- Y2Pt2O7 (Fd-3m): r2SCAN Cv (T = 50 K) 26 J/(mol K), Cv (T = 100 K) 78 J/(mol K), Cv (T = 200 K) 157 J/(mol K), Cv (T = 298 K) 205 J/(mol K), Cv (T = 600 K) 253 J/(mol K), Cv (T = 1000 K) 266 J/(mol K)
- Li4(OH)3Cl (P21/m): r2SCAN vibrational entropy S$_{vib}$ at T = 50 K 11 J/(mol K), vibrational entropy S$_{vib}$ at T = 100 K 40 J/(mol K), vibrational entropy S$_{vib}$ at T = 200 K 107 J/(mol K), vibrational entropy S$_{vib}$ at T = 298 K 169 J/(mol K), vibrational entropy S$_{vib}$ at T = 600 K 315 J/(mol K), vibrational entropy S$_{vib}$ at T = 1000 K 436 J/(mol K)
- MnGaB (Cmmm): PBEsol+DMFT Sommerfeld coefficient 6.993 mJ/(mol K²)
- Mn3Pt4Ga (I4/mmm): r2SCAN distance to the convex hull 17 meV per atom, atomisation energy per atom 5.14 eV per atom, density of states at the Fermi energy 0.19 per eV per atom, unrenormalized Sommerfeld coefficient γ$_{0}$ 3.52 mJ/(mol K²), mass per unit volume 14.29 g cm⁻³, E$_{form}$ (SOC) -0.704 eV per atom
- IrCo8 (I4/mmm), at 16 GPa: PBEsol+DMFT Sommerfeld coefficient 68.481 mJ/(mol K²)
- CoCuP (P4/nmm, No. 129): PBEsol+DMFT Sommerfeld coefficient 4.422 mJ/(mol K²)
- Ba3Pb2Cl10 (R-3m): r2SCAN+rVV10 vibrational entropy S$_{vib}$ at T = 50 K 108 J/(mol K), vibrational entropy S$_{vib}$ at T = 100 K 268 J/(mol K), vibrational entropy S$_{vib}$ at T = 200 K 492 J/(mol K), vibrational entropy S$_{vib}$ at T = 298 K 634 J/(mol K), vibrational entropy S$_{vib}$ at T = 600 K 892 J/(mol K), vibrational entropy S$_{vib}$ at T = 1000 K 1082 J/(mol K)
- Y$_{2}$Mn$_{3}$Al (R-3m, No. 166): r2SCAN distance to the convex hull 5 meV per atom, atomisation energy per atom 3.82 eV per atom, density of states at the Fermi energy 0.77 per eV per atom, unrenormalized Sommerfeld coefficient γ$_{0}$ 10.92 mJ/(mol K²), mass per unit volume 5.03 g cm⁻³
- Ba$_{3}$MgSi$_{2}$O$_{8}$ (P-3, No. 147): r2SCAN Cv (T = 50 K) 59 J/(mol K), Cv (T = 100 K) 130 J/(mol K), Cv (T = 200 K) 214 J/(mol K), Cv (T = 298 K) 260 J/(mol K), Cv (T = 600 K) 318 J/(mol K), Cv (T = 1000 K) 336 J/(mol K)
- ordered KLiSe$_{0.75}$S$_{0.25}$ (I4mm, No. 107): PBEsol orientationally averaged electronic relative permittivity ε$_{r}$,∞ 4.030, linear CTE α$_{avg}$ (300 K) 27.82 ppm/°C, mean Gruneisen parameter ⟨γ⟩ (300 K) 1.359, C$_{P}$(T = 300 K) 71.31 J/(mol K), absolute entropy at 298.15 K 98.40 J/(mol K), n$_{∞}$ (orientational average) 2.007
- Fe$_{3}$Ge$_{2}$ (P-6m2, No. 187): r2SCAN distance to the convex hull 94 meV per atom, atomisation energy per atom 4.32 eV per atom, density of states at the Fermi energy 0.48 per eV per atom, unrenormalized Sommerfeld coefficient γ$_{0}$ 5.60 mJ/(mol K²), mass per unit volume 7.55 g cm⁻³
- FeTaCSe$_{2}$ (P3m1, No. 156): PBEsol+DMFT Sommerfeld coefficient 5.470 mJ/(mol K²)